crystal, space group, theory, result
BiLa6P2Se3, C2/m, r2SCAN+rVV10, "resistivity × MFP, worst axis 40.1 ×10⁻¹⁶ Ω m²"
Co2Zr6Sc, Immm, r2SCAN, "resistivity × MFP, worst axis 25.4 ×10⁻¹⁶ Ω m²"
GaIn3Sc12, P4/mmm, r2SCAN, "resistivity × MFP, worst axis 29.1 ×10⁻¹⁶ Ω m²; spin polarization of the current 35 %"
Ba3Al2, Cmmm, r2SCAN, "resistivity × MFP, worst axis 45.9 ×10⁻¹⁶ Ω m²"
LaPdAl4, Pmma, r2SCAN, "resistivity × MFP, worst axis 30.9 ×10⁻¹⁶ Ω m²"
In3Rh2Ni, P-3m1, r2SCAN, "resistivity × MFP, worst axis 17.2 ×10⁻¹⁶ Ω m²"
Mo2VSi6, C222, r2SCAN, "resistivity × MFP, worst axis 63.4 ×10⁻¹⁶ Ω m²"
GaZn2NiSc4, R-3m, r2SCAN, "resistivity × MFP, worst axis 15.7 ×10⁻¹⁶ Ω m²"
GaCu2BaGe, P4/nmm, r2SCAN, "resistivity × MFP, worst axis 26.2 ×10⁻¹⁶ Ω m²"
PtCoBa2N, P4/mmm, r2SCAN, "resistivity × MFP, worst axis 163 ×10⁻¹⁶ Ω m²"
ZnTi2C MAX phase, -, r2SCAN, "resistivity × MFP, worst axis 43.3 ×10⁻¹⁶ Ω m²"
Mn2Te3, C2/m, r2SCAN+rVV10, "resistivity × MFP, worst axis 42.6 ×10⁻¹⁶ Ω m²; spin polarization of the current 99 %"
MoVY2Si2C, Cm, r2SCAN, "resistivity × MFP, worst axis 30.3 ×10⁻¹⁶ Ω m²"
Al8Ga, I4/mmm, r2SCAN, "resistivity × MFP, worst axis 6.43 ×10⁻¹⁶ Ω m²"
TiNbSi, P-62m, r2SCAN, "resistivity × MFP, worst axis 32.7 ×10⁻¹⁶ Ω m²"
Cu3SiSe2S2, C2, r2SCAN, "resistivity × MFP, worst axis 24.0 ×10⁻¹⁶ Ω m²"
Ce3NiPt2InSn2, Amm2, r2SCAN, "resistivity × MFP, worst axis 83.8 ×10⁻¹⁶ Ω m²"
Mn6AlSi, P4/mmm, r2SCAN, "resistivity × MFP, worst axis 55.8 ×10⁻¹⁶ Ω m²; spin polarization of the current 2 %"
ZnMgCa6, I4/mmm, r2SCAN, "resistivity × MFP, worst axis 16.9 ×10⁻¹⁶ Ω m²"
Sc6Zr2N, C2/c, r2SCAN, "resistivity × MFP, worst axis 79.7 ×10⁻¹⁶ Ω m²; spin polarization of the current 28 %"
GaCaSi, P-6m2, r2SCAN, "resistivity × MFP, worst axis 29.1 ×10⁻¹⁶ Ω m²"
Au2Pd4La2Ge, I4/mmm, r2SCAN, "resistivity × MFP, worst axis 20.7 ×10⁻¹⁶ Ω m²"
AlRu2P, Cmcm, r2SCAN, "resistivity × MFP, worst axis 23.0 ×10⁻¹⁶ Ω m²"
Pt6Co5Fe, Immm, r2SCAN, "resistivity × MFP, worst axis 10.8 ×10⁻¹⁶ Ω m²; spin polarization of the current 66 %"